First-principles data

Calculations on GaAlSc2N4 [#6] (1:1 superlattice) with GGA-PBEsol yield a bulk modulus of 149 GPa. Calculations on Zn3La2 [#43] with r2SCAN meta-GGA yield an interband imaginary permittivity ε″ at 0.5 eV of 96, an interband imaginary permittivity ε″ at 0.75 eV of 74, an interband imaginary permittivity ε″ at 1 eV of 52, an interband imaginary permittivity ε″ at 1.25 eV of 42, an interband imaginary permittivity ε″ at 1.5 eV of 29 and an interband imaginary permittivity ε″ at 2 eV of 20. Calculations on Ag3PoF [#221] with PBEsol+SOC yield a DOS near EF (about ±0.4 eV) of 0.232 states/eV per atom. Calculations on MoPbCl6 [#15] with r2SCAN+U+rVV10 yield a Mo-site μ_spin magnitude (incl. SOC) of 1.42 Bohr magnetons. With GGA-PBEsol, we obtain for NbTaMg6N6 [#38] a V/N of 13.0 Å³/atom. With r2SCAN meta-GGA, we obtain for VHgAgO4 [#5] an average Ag Bader charge of 0.72 e, an average Hg Bader charge of 1.16 e, an average V Bader charge of 2.23 e and an average O Bader charge of -1.03 e. Calculations on Cu3VTe3S [R3m] with r2SCAN meta-GGA yield a me* in the ab plane of 2.1 m0 and an electron effective mass along c of 2.2 m0. With r2SCAN+rVV10, we obtain for P21/m Bi2In4S9(001) on P-4m2 HgCdTe2(100) [zincblende (110)] a separation work of 0.34 J m⁻², a minimum distance across the interface d_min of 2.64 angstrom and an interfacial dipole energy of 0.00 eV. With r2SCAN meta-GGA, we obtain for TiMnAl6 [P4/mmm] an elastic modulus c11 of 207 GPa, an elastic modulus c12 of 71.3 GPa, an elastic modulus c13 of 46.3 GPa, an elastic modulus c33 of 236 GPa, an elastic modulus c44 of 104 GPa and an elastic modulus c66 of 120 GPa. Calculations on the copper–CdZnTe2(001) interface with r2SCAN meta-GGA yield a specific interface energy γi of 1.02 J m⁻². With r2SCAN meta-GGA, we obtain for Al2InF9 [#150] (temp. 600 K) a lattice contribution to the thermal conductivity parallel to a of 2.0 W/(m·K), a phonon thermal conductivity along b of 2.0 W/(m·K) and a lattice thermal conductivity along the c axis of 2.9 W/(m·K). Calculations on In2Ti8C3N3 [#164] with r2SCAN meta-GGA yield a CIE L* of 78, a CIELAB a* (+ red, − green) of 2, a CIE 1976 b* coordinate of 5 and a metric chroma C*ab of 6. Calculations on a neutral Sn-site vacancy in α-Sn4Ir (Wyckoff position 3b (0.08, 0, 5/6), Sn-rich conditions) with r2SCAN meta-GGA yield a formation energy of the unrelaxed defect of 1.12 eV and a total magnetic moment change ΔM of 0.0 Bohr magnetons. Calculations on Zn2MnBa2As2O2 [#139] with PBEsol+DMFT yield a computed energy gap of 0.57 eV. Calculations on PuPaNaS4 [#74] with r2SCAN+rVV10 yield an E_hull of 97 meV/atom, a crystal binding energy relative to isolated atoms of 5.28 eV per atom, a calculated density of 5.28 g/cm3 and a ΔEf with SOC of -1.841 eV per atom. With r2SCAN + spin-orbit coupling, we obtain for InCo8Hf3 [#156] a spin contribution to the magnetization of 0.74 T. With r2SCAN+rVV10 with HSE06 band edges, we obtain for Cr incorporated on the Sn sublattice in wurtz-kesterite SnCdAg2S4 (growth conditions giving the lowest defect formation energy) a formation energy in the +2 charge state with the Fermi level at the valence band maximum of 1.12 eV, a formation energy in the +1 charge state with the Fermi level at the valence band maximum of 0.93 eV, a formation energy in the 0 charge state with the Fermi level at the valence band maximum of 1.22 eV, a formation energy in the -1 charge state with the Fermi level at the valence band maximum of 2.70 eV and a formation energy in the -2 charge state with the Fermi level at the valence band maximum of 5.07 eV. With r2SCAN meta-GGA, we obtain for Ni3PdRu2GeSi2 [#38] (ordered Amm2 structure with 67% unlike-atom pairs) a cell parameter a of 3.714 angstrom, a length of lattice vector b of 10.37 angstrom, a cell length c of 5.783 angstrom, a calculated density of 9.148 g/cm3 and an average nearest-neighbor distance of 2.328 angstrom. With r2SCAN-L, we obtain for SnLa4Se3 [#139] (-2.25% [110] uniaxial strain, lateral dimensions fixed) a DOS near EF (about ±0.2 eV) of 0.451 states/eV per atom. With r2SCAN meta-GGA, we obtain for Sn3GaAu4Sr2 [#115] an Au 5d electron count per atom (filled states) of 9.7, an occupied Au 5d band center relative to the Fermi level of -5.02 eV, a Ga 4s electron count per atom (filled states) of 1.5, an occupied Ga 4s band center relative to the Fermi level of -5.95 eV, a Ga 4p electron count per atom (filled states) of 2.4 and an occupied Ga 4p band center relative to the Fermi level of -3.01 eV. With HSE06 hybrid DFT, we obtain for C5H12CuIN2S [#2] an ion-clamped dielectric constant of 3.06, a refractive index (RI) of 1.75, a birefringence of 0.214, a sub-gap reflectivity R of 0.074 and an electronic dipole polarizability of 23.2 Å³ per formula unit. With r2SCAN with HSE06's shift, we obtain for amorphous 73.9Al2O3-26.1SiO2 (mol%) (remark: a learned potential made the glass) a computed E_Tauc of 5.673 eV and a refractive index at 633 nm of 1.659. With r2SCAN meta-GGA, we obtain for K2NaO3N [#108] an E_hull of 55 meV/atom, a crystal binding energy relative to isolated atoms of 3.38 eV per atom and a calculated density of 2.23 g/cm3. Calculations on IrMn3 [#59] with r2SCAN meta-GGA yield a dNN(Mn–Mn) of 2.62 angstrom and a nearest-neighbour Mn–Ir distance of 2.67 angstrom.